r2SCAN+rVV10 predicts that Fm-3m YSb(100) on R-3c TeO3(12-32) (remark: this method failed a lab check: work of separation) has a work of separation of 2.90 J/m².
HSE06 gives Sn2Si3 in Cm a theoretical band gap of 0.38 eV.
r²SCAN gives NbSn in Cmcm an electrons per atom (filled shells, Nb 4d) of 4.4, a band centre from the Fermi level (filled shells, Nb 4d) of -1.71 eV, an electrons per atom (filled shells, Sn 5s) of 1.3, a band centre from the Fermi level (filled shells, Sn 5s) of -7.43 eV, an electrons per atom (filled shells, Sn 5p) of 2.6 and a band centre from the Fermi level (filled shells, Sn 5p) of -2.76 eV.
r2SCAN on a learned potential's paths gives O vacancy (V_O) diffusion in Mg₂TiO₄ in P4₁22 (ion charge: -2, path: the easiest) a migration barrier of 0.72 eV.
r²SCAN gives Ti₃SbN in Cmcm a field gradient Vzz (Sb) of 9.56 ×10²¹ V/m², a field gradient's asymmetry (Sb) of 0.77, a quadrupole coupling size (Sb) of 126 MHz, a highest NQR line (Sb) of 34.5 MHz, a field gradient Vzz (N) of -0.85 ×10²¹ V/m² and a field gradient's asymmetry (N) of 0.90.
r²SCAN predicts that the 119Sn Mössbauer effect in Na₄SnO₄ in P1̄ has an isomer shift against CaSnO3 or SnO2 (Sn) of 0.62 mm/s, a quadrupole splitting (Sn) of 0.50 mm/s, a field gradient Vzz (Sn) of -5.96 ×10²¹ V/m² and a field gradient's asymmetry (Sn) of 0.22.
r²SCAN gives the (001) facet of V₆TcRh in I4/mmm a surface energy of 3.08 J/m2.
r2SCAN+rVV10 and r2SCAN predicts that ZnInAlTe₃Se in P1 (remark: signs depend on the cell's orientation) has a piezoelectric stress coefficient (e31) of 0.00 C/m², a piezoelectric stress coefficient (e32) of 0.00 C/m², a piezoelectric stress coefficient (e33) of 0.01 C/m², a piezoelectric stress coefficient (e34) of -0.01 C/m², a piezoelectric stress coefficient (e35) of 0.01 C/m² and a piezoelectric stress coefficient (e36) of -0.11 C/m².
OFR2 predicts that Ta₂SiC in P6₃/mmc (fixed Ta₂GaC cell) has a density of states within about 0.2 eV of the Fermi level of 0.508 states/eV per atom.
r2SCAN with spin–orbit coupling predicts that BaAu₂GeSe₂S₂ in C2 (remark: The undoped crystal's own electrons and holes change the coefficient by 10 μV/K or more up to 10¹⁸ per cm³ at 900 K, and the second set's often at heavier doping and lower temperature too. Those values hang on the gap, and on giving electrons and holes the same relaxation time. r2SCAN usually makes a gap too narrow. HSE06 gives these bands a gap of 1.38 eV) has a undoped conductivity over relaxation time (600 K) of 0.00051 ×10¹⁸ per Ω m s and a undoped conductivity over relaxation time (900 K) of 0.019 ×10¹⁸ per Ω m s.
r2SCAN+rVV10 predicts that BaDyCuTe₃ in Cmcm has a mean Bader charge (Ba) of 1.41 e, a mean Bader charge (Dy) of 1.77 e, a mean Bader charge (Cu) of 0.16 e and a mean Bader charge (Te) of -1.11 e.
r²SCAN predicts that cristobalite-type PON in I2₁2₁2₁ has an energy above hull of 0.0 meV/atom, a cohesive energy of 4.96 eV/atom and a density of 2.71 g/cm³.
CAM-B3LYP gives orthorhombic ZnGeN₂ (at the r²SCAN equilibrium geometry) a theoretical band gap of 6.30 eV. As measured, it has a band gap of 3.3 eV (orthorhombic).
HSE06 predicts that BiGaO3 in P21/m has a theoretical least direct gap of 4.10 eV.
r2SCAN with spin–orbit coupling predicts that holes in Ba2ZnSi2O7 in C2/c has a highest power factor over relaxation time (300 K) of 10 ×10¹⁰ W/(m K² s), a highest power factor over relaxation time (600 K) of 16 ×10¹⁰ W/(m K² s) and a highest power factor over relaxation time (900 K) of 16 ×10¹⁰ W/(m K² s).
r²SCAN gives SrB₄O₇ in Pmn2₁ an electrons per atom (filled shells, B 2p) of 1.1, a band centre from the valence band top (filled shells, B 2p) of -5.84 eV, an electrons per atom (filled shells, O 2p) of 4.9 and a band centre from the valence band top (filled shells, O 2p) of -3.35 eV.